Simulation summary

compound & symmetry & system & method & best power factor with holes, as a mean over directions, by a model fitted to full matrix elements [μW/(cm K²)] \\
\hline
VCoSi & F$\bar{4}$3m & carriers: holes & a model fitted to full electron-phonon transport (PBEsol, on bands fitted to HSE06's, with spin-orbit coupling) & 70 \\